With r2SCAN+rVV10, we obtain for rhombohedral La<sub>8</sub>As<sub>3</sub>PS<sub>4</sub> [No. 166] a reflectance at 450 nm of 28 %, a reflectance at 550 nm of 25 %, a reflectance at 633 nm of 16 % and a reflectance at 650 nm of 14 %.

With r²SCAN, we obtain for orthorhombic TiVW<sub>14</sub> [No. 65] a reflectance at 450 nm of 53 %, a reflectance at 550 nm of 55 %, a reflectance at 633 nm of 58 % and a reflectance at 650 nm of 59 %.

Calculations on Sr2CoAsN [P4/mmm] with r²SCAN yield a reflectance at 450 nm of 39 %, a reflectance at 550 nm of 33 %, a reflectance at 633 nm of 30 % and a reflectance at 650 nm of 29 %.

Calculations on orthorhombic Ir<sub>5</sub>Pd [No. 65] with r²SCAN yield a reflectance at 450 nm of 75 %, a reflectance at 550 nm of 76 %, a reflectance at 633 nm of 78 % and a reflectance at 650 nm of 78 %.

With r²SCAN, we obtain for tetragonal LaRhIn<sub>5</sub> [No. 123] a reflectance at 450 nm of 58 %, a reflectance at 550 nm of 62 %, a reflectance at 633 nm of 61 % and a reflectance at 650 nm of 61 %.

Calculations on LaMg2In2 [I4/mmm] with r²SCAN yield a reflectance at 450 nm of 54 %, a reflectance at 550 nm of 57 %, a reflectance at 633 nm of 57 % and a reflectance at 650 nm of 57 %.

Calculations on tetragonal FePdPtAu [No. 99] with r²SCAN yield a reflectance at 450 nm of 61 %, a reflectance at 550 nm of 61 %, a reflectance at 633 nm of 62 % and a reflectance at 650 nm of 62 %.

Calculations on tetragonal Sr<sub>2</sub>CaGeN [No. 123] with r2SCAN+rVV10 yield a reflectance at 450 nm of 26 %, a reflectance at 550 nm of 20 %, a reflectance at 633 nm of 26 % and a reflectance at 650 nm of 26 %.

Calculations on tetragonal ScZnAl<sub>2</sub> [No. 123] with r²SCAN yield a reflectance at 450 nm of 59 %, a reflectance at 550 nm of 60 %, a reflectance at 633 nm of 55 % and a reflectance at 650 nm of 54 %.

Calculations on orthorhombic Y<sub>6</sub>Zn<sub>5</sub>Ge [No. 65] with r²SCAN yield a reflectance at 450 nm of 53 %, a reflectance at 550 nm of 53 %, a reflectance at 633 nm of 54 % and a reflectance at 650 nm of 54 %.

With r²SCAN, we obtain for monoclinic TaNb<sub>5</sub>C<sub>6</sub> [No. 12] a reflectance at 450 nm of 32 %, a reflectance at 550 nm of 44 %, a reflectance at 633 nm of 50 % and a reflectance at 650 nm of 52 %.

Calculations on tetragonal BaCuAuP [No. 129] with r²SCAN yield a reflectance at 450 nm of 33 %, a reflectance at 550 nm of 30 %, a reflectance at 633 nm of 41 % and a reflectance at 650 nm of 42 %.

With r²SCAN, we obtain for monoclinic YMg<sub>11</sub>In [No. 12] a reflectance at 450 nm of 80 %, a reflectance at 550 nm of 78 %, a reflectance at 633 nm of 78 % and a reflectance at 650 nm of 78 %.

Calculations on orthorhombic Ca<sub>3</sub>Mg<sub>2</sub>In<sub>3</sub> [No. 71] with r²SCAN yield a reflectance at 450 nm of 61 %, a reflectance at 550 nm of 65 %, a reflectance at 633 nm of 63 % and a reflectance at 650 nm of 62 %.

Calculations on chalcopyrite TlCuS<sub>2</sub> with r²SCAN yield a reflectance at 450 nm of 22 %, a reflectance at 550 nm of 30 %, a reflectance at 633 nm of 34 % and a reflectance at 650 nm of 34 %.

Calculations on tetragonal LaNiSb<sub>2</sub> [No. 139] with r²SCAN yield a reflectance at 450 nm of 42 %, a reflectance at 550 nm of 50 %, a reflectance at 633 nm of 46 % and a reflectance at 650 nm of 46 %.